N12 gives fluorite ZrO2 a conventional cell volume (Z = 4) of 128.5 Å³.

PBEsol predicts that Ga2Sc3N5 (R-3m) has a unit cell volume (hexagonal axes) of 314.4 Å³, a number of formula units Z of 3 and a volume per atom of 10.48 Å³.

r2SCAN gives Ni3Co2YSi3 (Cmcm) a unit-cell volume of 483.5 Å³, a number of formula units Z of 4 and a volume per atom of 13.43 Å³.

rev-vdW-DF2+U gives MnCu2SiS3Se (Cm) a unit cell volume of 314.5 Å³ and a number of atoms in the cell of 16.

r2SCAN predicts that Fe5Co4Ge (C2/m) has a unit cell volume of 230.8 Å³ and a number of formula units Z of 2.

AM05 gives Ba2TiTaO6 (P4/mmm) a cell volume V of 131.4 Å³ and a number of atoms in the cell of 10.

PET-OMat-S (machine-learned potential) predicts that RhCa8 (Fm-3m) has a unit cell volume (Z = 4) of 1388 Å³.

r2SCAN+U gives GaCu2LaCa2O7 (Ima2) a conventional cell volume (52 atoms) of 667.2 Å³.